Compound  Space group  Case  Method  Remark  Result
BaRh2Ga2  I4/mmm  -  r2SCAN meta-GGA  -  resistivity at 300 K 36.5 μΩ cm
Bi2Mg4O9  No. 165  Ni_{Mg} center, Wyckoff position 4d (1/3, 2/3, 0.02)  HSE06 hybrid DFT  -  transition level above valence band (+2/+1) 0.69 eV; transition level below conduction band (+2/+1) 2.16 eV; transition level above valence band (+1/0) 1.18 eV; transition level below conduction band (+1/0) 1.67 eV
HfTi2Pd4Sb4  No. 121  (110) face, Pd-terminated, with Ti2Sb2 beneath, from the bulk band edges  HSE06 hybrid DFT  -  surface ionization energy 4.58 eV
Ag5InTe6  No. 12  -  r2SCAN+rVV10  -  formation energy -0.10 eV/atom
GeAsSe  No. 12  hole transport  r2SCAN+SOC  The undoped crystal's own electrons and holes change the coefficient by 10 μV/K or more up to 10¹⁸ per cm³ at 600 K and up to 10¹⁹ at 900 K, and the second set's often at heavier doping and lower temperature too. Those values, of which some even have their sign reversed, hang on the gap, and on giving electrons and holes the same relaxation time. r2SCAN usually makes a gap too narrow. HSE06 gives these bands a gap of 1.06 eV  highest power factor over relaxation time (300 K) 13 ×10¹⁰ W/(m K² s); highest power factor over relaxation time (600 K) 33 ×10¹⁰ W/(m K² s); highest power factor over relaxation time (900 K) 49 ×10¹⁰ W/(m K² s)
RbYTiS4  P21/m  -  HSE06 hybrid DFT  -  calculated least direct gap 3.06 eV; calculated band gap with spin-orbit coupling 3.04 eV
LaNiAgGe2  No. 119  -  r2SCAN meta-GGA  -  colour CIELAB (L*) 74; colour CIELAB (a*) -2; colour CIELAB (b*) 0.00; colour CIELAB (C*) 2
Zn2P2Se6 (zinc phosphorus triselenide)  No. 148  hole transport  HSE06+SOC  -  Seebeck coefficient at 300 K (doping 1e+18 per cm³) 596 μV/K; Seebeck coefficient at 300 K (doping 1e+19 per cm³) 398 μV/K; Seebeck coefficient at 300 K (doping 1e+20 per cm³) 200 μV/K; Seebeck coefficient at 300 K (doping 1e+21 per cm³) 45 μV/K
Sc2NiS  Cmcm  -  the RPA on formation and cohesion (on r2SCAN's orbitals)  -  cohesive energy by the RPA 4.96 eV per atom; formation energy by the RPA -1.24 eV per atom
CuTi  Pm-3m  on the lattice of CuZr  WC  doubtful  magnetic moment 0.47 μB/atom
WO3 (tungsten trioxide)  No. 19  (010) face, terminated by half a layer of WO, with O beneath, from the bulk band edges  HSE06 hybrid DFT  -  surface ionization energy 9.55 eV
CuSc2SbO6  No. 146  -  r2SCAN meta-GGA  -  hole mass (in the ab plane) 6.2 m_e